Computed values

crystal	space group	functional	Y-site Vzz [×10²¹ V/m²]	(Vxx − Vyy)/Vzz at the Y site
YPd14Au	P4/mmm	r2SCAN	-1.59	0.00